| Crystal | Space group | Case | Method | Remark | Specific surface energy [J/m2] | experimental value |
|---|---|---|---|---|---|---|
| half-Heusler niobium iron antimonide | - | (100) face, outermost layer a half-occupied layer of Fe, subsurface NbSb | DFT-r2SCAN | - | 2.41 | - |
| TiV5 | Cmmm | (100) face, 8.6 Å thin film | DFT-HSE06 | doubtful: it includes the strain energy of another functional's geometry | 2.40 | - |
| K2AsSe3 | C2/m | (33-1) face | r²SCAN+rVV10 | - | 0.28 | - |
| Li4CaMg2Si2N6 | P-1 | (011) face | DFT-r2SCAN | - | 1.11 | - |
| RuCoNi2 | R-3m | (10-10) face, 5.1 Å thin film | optPBE-vdW | doubtful: it includes the strain energy of another functional's geometry | 2.42 | - |
| AlSF | I-4m2 | (102) face | DFT-r2SCAN | - | 0.63 | - |
| Co2Pt2Ni3 | C2/m | (100) surface, 4.0 Å film | DFT-HSE06 | doubtful: it includes the strain energy of another functional's geometry | 1.80 | - |
| Rh2Ge3Te3 | P-1 | (001) face | r²SCAN+rVV10 | - | 0.60 | - |
| copper(II) hexafluorozirconate | C2/m | (001) face, 12.4 Å thin film | r²SCAN+rVV10 | doubtful: it includes the strain energy of another functional's geometry | 0.28 | - |
| lithium iron(III) oxide | Fd-3m | (100) face | DFT-r2SCAN | - | 0.81 | - |
| La16ReO16Se3S8 | Cm | (201) surface | DFT-r2SCAN | - | 0.70 | - |
| HgGa4As4Se | R3m | (11-20) face, outermost layer HgGa4As4Se, subsurface HgGa4As4Se | r²SCAN+rVV10 | - | 0.70 | - |
| Mg2SeS | P-4m2 | (113) face | DFT-r2SCAN | - | 0.76 | - |
| ZnBeO2 | Pna21 | (010) face | DFT-r2SCAN | - | 1.29 | - |
| AgRu(SO4)2 | C2/m | (001) face | DFT-r2SCAN | - | 0.37 | - |
| copper cadmium germanium sulfide | I-42m | (001) face | DFT-r2SCAN | may be polar | 1.13 | - |
| CaWO4 | I41/a | (001) surface | DFT-r2SCAN | - | 0.58 | - |
| Ti2VO4 | Fdd2 | (211) face | DFT-r2SCAN | - | 1.55 | - |
| UN2 | Fm-3m | (111) surface, 9.0 Å film | PET-OMat-S (machine-learned potential) | - | 0.98 | - |
| InCdBr3 | Pnma | (001) face, 15.1 Å thin film | N12 | doubtful: it includes the strain energy of another functional's geometry | 0.00 | - |
| Sc8Ti9PtB36 | R-3m | (01-12) face | DFT-r2SCAN | - | 2.69 | - |
| Pt3Ag2 | I4/mmm | (001) surface, 10.1 Å film | EAM (force field) | - | 0.77 | - |
| Sc2Zr3Ge4 | P21/c | (001) face | DFT-PBEsol | - | 1.74 | - |
| NbWO4 | Pbcn | (100) face | DFT-r2SCAN | - | 1.59 | - |
| Ag2I3Br | P-1 | (011) face | r²SCAN+rVV10 | - | 0.26 | - |
| La2Ti3O9 | P2/m | (001) face | DFT-r2SCAN | - | 1.19 | - |
| AgInS2 | Pna21 | (110) surface | DFT-r2SCAN | - | 0.43 | - |
| Th2SbON | I-4m2 | (103) face | r²SCAN+rVV10 | may be polar | 1.18 | - |
| silver plumbite | C2/c | (20-1) face, outermost layer a half-occupied layer of PbO2, subsurface 2 Ag, PbO2 and 2 Ag | DFT-r2SCAN | - | 0.74 | - |
| hexagonal zinc telluride | P63mc | (11-20) face | DFT-r2SCAN | - | 0.27 | ZnTe (F-43m): surface energy 0.56 J/m² ((110) face, fracture energy, fracture experiments) |
| Pd5Pb3 | C2/c | (30-1) surface | DFT-r2SCAN | - | 0.82 | - |
| NaLiRuNbO6 | Pc | (100) face | DFT-r2SCAN | may be polar | 0.80 | - |